First-principles data

Crystal; Symmetry; Case; Functional; Result
Sr2ZnRuO6; C2/m; (31-1) facet, terminated by O over O; r2SCAN meta-GGA; change in distance of the outermost O atoms from the slab midplane on relaxation -0.17 angstrom
MnB2; Immm; -; r2SCAN meta-GGA; "unscreened Drude plasma energy 2.17 eV; minimum unscreened ħω_p over polarizations 1.99 eV; α_s (opaque sample) 51 %; luminous transmittance of a 10 nm thick film 21 %; hyperbolic spectral bandwidth Δ(ħω) 0.00 eV; mean imaginary dielectric constant ε₂ due to interband transitions at wavelengths of 800 to 2500 nm 22"